Simulation summary

crystal	symmetry	system	theory	result
CaAlGa3O7	C2/c, monoclinic	random-alloy phase	hybrid DFT (HSE06)	computed band gap with SOC 4.76 eV; computed Eg bowing factor 0.27 eV
CuSc0.233Ga0.767O2	R-3m, rhombohedral	random-alloy phase	hybrid DFT (HSE06)	computed band gap with SOC 2.71 eV; computed minimum of Ec(k) − Ev(k) over the k-points evaluated 3.88 eV; computed Eg bowing factor 0.76 eV
La1 N2 Ta1	Pnma, orthorhombic	-	hybrid DFT (HSE06)	computed band gap with SOC 0.00 eV
Pd12 Sc3 Ta1	P4/mmm, tetragonal	-	DFT (r2SCAN)	computed band gap with SOC 0.00 eV
Al1 Fe1 Pt6	P4/mmm, tetragonal	-	DFT (r2SCAN)	computed band gap with SOC 0.00 eV
Au4 Bi1 Sb3	Pm-3m, cubic	-	hybrid DFT (HSE06)	computed band gap with SOC 0.00 eV
HfRuPtZn	F-43m	-	hybrid DFT (HSE06)	computed band gap with SOC 0.00 eV
Ni1 Pt5	C2/m, monoclinic	-	DFT (r2SCAN)	computed band gap with SOC 0.00 eV
Ag1 Ca2 Sn4 Zn3	P-4m2, tetragonal	-	DFT (r2SCAN)	computed band gap with SOC 0.00 eV
In2 Sn1 Te2	C2/m, monoclinic	-	hybrid DFT (HSE06)	computed band gap with SOC 0.00 eV
Co1 Ru1 Sc1 Ta1	F-43m, cubic	-	DFT (r2SCAN)	computed band gap with SOC 0.00 eV
Au1 Mg2 Rh2 Sc5	P4/mbm, tetragonal	-	DFT (r2SCAN)	computed band gap with SOC 0.00 eV
SrSi0.625Ge0.375O3	C2/c, monoclinic	random-alloy phase	hybrid DFT (HSE06)	computed band gap with SOC 5.80 eV; computed Eg^dir 5.93 eV; computed Eg bowing factor 0.85 eV
O9 Re2 Sr3	R-3m, rhombohedral	-	hybrid DFT (HSE06)	computed band gap with SOC 0.00 eV
Ir1 La1 Sb2	Cmmm, orthorhombic	-	hybrid DFT (HSE06)	computed band gap with SOC 0.00 eV
In3 Se6 Sn1	P21/m, monoclinic	-	hybrid DFT (HSE06)	computed band gap with SOC 0.00 eV
SrCaAu2Bi2	P-3m1	-	hybrid DFT (HSE06)	computed band gap with SOC 0.00 eV
Mg3Ir2Al	Fd-3m	-	DFT (r2SCAN)	computed band gap with SOC 0.00 eV
Al2 Sc1 Ta1	P4/mmm, tetragonal	-	DFT (r2SCAN)	computed band gap with SOC 0.00 eV
Fe1 Mg2 Pt9	P4/mmm, tetragonal	-	DFT (r2SCAN)	computed band gap with SOC 0.00 eV
Pa2 Se5 Sr1	I4/mcm, tetragonal	-	r2SCAN+rVV10	computed band gap with SOC 0.00 eV
B2 Fe1 Ir5 Mg2	P4/mbm, tetragonal	-	DFT (r2SCAN)	computed band gap with SOC 0.00 eV
Al1 Se8 Ta4	F-43m, cubic	-	DFT (r2SCAN)	computed band gap with SOC 0.00 eV
Ag9 Pd2 Pt1	P4/mmm, tetragonal	-	DFT (r2SCAN)	computed band gap with SOC 0.00 eV
Li2Y2ScAlP2N8	P-4	-	PBE0	computed band gap with SOC 4.62 eV; mass density 3.90 g/cm³; E_hull (compound itself excluded from the hull) 130 meV/atom
Bi2 I1 Se1	R-3m, rhombohedral	-	hybrid DFT (HSE06)	computed band gap with SOC 0.00 eV
MgZnO (75.4% Mg)	Fm-3m, cubic	random-alloy phase	hybrid DFT (HSE06)	computed band gap with SOC 5.02 eV
ordered MgTa0.5Nb0.5N2	P2/m, monoclinic	-	hybrid DFT (HSE06)	computed band gap with SOC 0.00 eV
ordered In2.5Ga0.5Sn	Pbam, orthorhombic	-	DFT (r2SCAN)	computed band gap with SOC 0.00 eV
Ba2 Ge3 Mg1 Pt4	P-4m2, tetragonal	-	DFT (r2SCAN)	computed band gap with SOC 0.00 eV
As4 Hf2 Ni4 Ti1	Pm, monoclinic	-	DFT (r2SCAN)	computed band gap with SOC 0.00 eV
In6W0.5Te0.5O12	R-3, rhombohedral	random-alloy phase	hybrid DFT (HSE06)	computed band gap with SOC 3.23 eV; computed Eg bowing factor 0.26 eV